With r²SCAN+SOC, we obtain for LaZrPd$_{2}$Sb$_{2}$ (space group P$\bar{3}$m1, no. 164) a unit-cell volume of 136.0 Å³ and a number of formula units Z of 1.
With DFT (PBEsol), we obtain for ZrNb$_{3}$CrN$_{5}$ (space group Imm2, no. 44) a unit cell volume (Z = 2) of 207.6 Å³.
With MACE-MPA-0 (machine-learned potential), we obtain for MnCu4ZnAlGa (space group P4/mmm) a conventional cell volume (Z = 1) of 105.5 Å³.
Calculations on HfNbAl$_{6}$ (space group C2/m, no. 12) with DFT (PBEsol) yield a unit cell volume of 260.5 Å³ and a number of atoms in the cell of 16.